At the r²SCAN level, As1 Au1 O4 [C2/c] shows an averaged LO-phonon energy E_LO of 69 meV.
At the r2SCAN+rVV10 and r2SCAN level, AgInP2Se6 [P-31c] shows an averaged LO-phonon energy E_LO of 18 meV.
According to r²SCAN, ST12 Ge has an averaged LO-phonon energy E_LO of 18 meV.
According to r²SCAN, ordered Ba₀.₅Sr₀.₅CrO₄ [R-3] has an averaged LO-phonon energy E_LO of 32 meV.